First-principles data

Q: What does r2SCAN give for rhombohedral Ba₃Pt₇Sn₂ in No. 166?
A: The EFG V_zz (Sn) is -12.5 ×10²¹ V/m² and the η of the EFG at Sn is 0.00.

Q: What does HSE06 + SOC give for p-type transport in tetragonal NaAlGe in No. 129?
A: The maximum power factor divided by relaxation time at 300 K is 18 ×10¹⁰ W/(m K² s), the maximum power factor divided by relaxation time at 600 K is 36 ×10¹⁰ W/(m K² s) and the maximum power factor divided by relaxation time at 900 K is 50 ×10¹⁰ W/(m K² s).

Task: estimate the r2SCAN result for orthorhombic SrPtAuAl₅(103) in No. 44 (Pt termination above 2 Al and, on the other side, Au termination above 2 Al).
Answer: average surface formation energy 1.10 J m⁻² and half the trace of the mean surface stress tensor (tensile positive) 0.8 N/m

Task: estimate the HSE06 result for a disordered solid solution of MgZnSe (37.5% Mg) in No. 186.
Answer: bandgap calculated with spin–orbit coupling (SOC) 2.77 eV and computed band gap bowing parameter 0.31 eV

Q: What does PBEsol give for hexagonal AgNiO₂ in No. 194?
A: The electron-phonon resistivity at 300 K is 150 uOhm cm.

Task: estimate the r2SCAN+U+rVV10 result for monoclinic CsKVCl₆ in No. 8.
Answer: electron density-of-states effective mass 2.8 mₑ, CB effective density of states at 300 K 1.2e+20 cm^-3, ΔE to next CB (same spin) 0.06 eV, energy of the opposite-spin conduction band minimum above the CBM 0.85 eV, effective mass of holes 3.4 mₑ and hole DOS mass m_dh 2.0 mₑ

Q: What does vdW-DF2 give for CrSiO3 in Pmma (spins 120° spiral)?
A: The maximum spin magnetic moment on a single atom is 3.515 μ_B and the magnetic energy difference ΔE vs. the FM-start calculation is -94.27 meV per Cr atom.

Q: What does PBEsol give for orthorhombic Ga₃B₂As₅ in No. 44?
A: The min. optical phonon freq. at Γ (imag. as negative) is 65.52 cm⁻¹, the direction-averaged lattice contribution to the thermal conductivity at 300 K is 28.87 W m⁻¹ K⁻¹ and the Tr(κ_L)/3 at 300 K with zero isotopic mass variance is 29.55 W m⁻¹ K⁻¹.

Task: estimate the r2SCAN+rVV10 with HSE06 band edges result for silicon(100) with a NaTmS₂(101̄4) overlayer (remark: 4f levels left out).
Answer: valence band offset of the film with respect to the substrate -1.97 eV and conduction band offset of the film with respect to the substrate 0.0827 eV

Task: estimate the r2SCAN+U result for monoclinic K₂Sr₂NpO₆ in No. 12.
Answer: magnitude of m_s(Np) with SOC 0.99 μ_B and net μ_spin (SOC) 0.95 μB per formula unit

Task: estimate the r2SCAN result for α-YAl₃.
Answer: 11 component of the elastic stiffness tensor in Voigt notation 105 GPa, 12 component of the elastic stiffness tensor in Voigt notation 56.5 GPa, 13 component of the elastic stiffness tensor in Voigt notation 46.7 GPa, 33 component of the elastic stiffness tensor in Voigt notation 169 GPa and 44 component of the elastic stiffness tensor in Voigt notation 76.7 GPa

Q: What does rev-vdW-DF2 give for monoclinic Hf₂TiSe₆ in No. 12?
A: The atomic volume is 24 Å^3/atom.

Task: estimate the r2SCAN result for aphthitalite (K₁.₅Na₀.₅SO₄).
Answer: G-modulus 23.5 GPa, tensile modulus 58.4 GPa, Poisson ratio 0.24, crystallographic density D_x 2.73 g/cm3, B 38.2 GPa and universal anisotropy index A^U 0.28
When it is measured, the density is 2.7 g/cm³ (glaserite (aphthitalite)).

Q: What does r2SCAN give for ErCoH6 in R-3m?
A: The electron density-of-states effective mass is 2.3 mₑ, the CB effective density of states at 300 K is 8.8e+19 cm^-3, the energy separation to the next conduction band is 2.82 eV, the effective mass of holes is 0.46 mₑ, the hole DOS mass m_dh is 0.80 mₑ and the hole effective density of states (Nv) at 300 K is 1.8e+19 cm^-3.

Q: What does r2SCAN+U+rVV10 shifted to the HSE06 gap give for TiCl3 in C2/m?
A: The computed absorption onset relative to the band gap is 0.07 eV, the lowest photon energy with direct absorption coefficient α_dir ≥ 10 μm⁻¹ is 4.53 eV, the optical absorption coefficient for vertical transitions at a wavelength of 589 nm is 0.00 per μm and the limiting efficiency of a 0.5-micrometre-thick solar cell based on the direct absorption spectrum is 7.3 %.

Task: estimate the LDA result for CaGeO₃ perovskite in No. 62.
Answer: computed bandgap 2.3 eV

Task: estimate the r2SCAN shifted to the HSE06 gap result for triclinic Li₆Pt₂O₇ in No. 2.
Answer: long-wavelength refractive index 2.17, high-frequency relative permittivity 4.70, refractive index at 589 nm 2.27, long-wavelength Δn 0.183, birefringence at 589 nm 0.236 and Abbe number (ν_d) 13

Task: estimate the r2SCAN + SOC result for orthorhombic TiVO₄ in No. 31.
Answer: magnetic polarization J (spin only) 0.17 T

Task: estimate the r2SCAN+U result for cubic Ba₂NiTeO₆ in No. 225.
Answer: formation energy per atom -2.2 eV atom⁻¹

Task: estimate the r2SCAN+SOC result for the (001) surface of TiPd2 in I4/mmm (4.3 Å film).
Answer: surface energy per unit area 1.8 J m⁻²

Task: estimate the Stillinger-Weber (force field) result for rhombohedral ordered Zn₀.₆Hg₀.₄S₀.₂Te₀.₈ in No. 160.
Answer: atomic volume 28 Å^3/atom

Q: What does r2SCAN+rVV10 with HSE06 band edges give for a vanadium atom occupying a tungsten lattice site in tetragonal WOF₄ in No. 79?
A: The photoluminescence linewidth at 300 K for recombination of a conduction-band electron with the defect in charge state 0 is 0.85 eV.

Q: What does r2SCAN+D3(BJ)-ATM+SOC give for cubic PdHg(001) in No. 198 (slab thickness = 5.2 Å)?
A: The E_vac − E_F is 4.5 eV.

Q: What does r2SCAN give for tetragonal ErBi₂O₄I in No. 123?
A: The phonon cutoff frequency is 574 cm⁻¹, the arithmetic mean of the phonon frequencies is 246 cm⁻¹, the θ_D (from mean phonon frequency) is 472 K, the max. phononic bandgap width is 0 cm⁻¹, the zero-point vibrational energy (ZPVE) is 45.8 meV per atom and the constant-volume specific heat (Cv, 298 K) is 0.221 kJ/(kg K).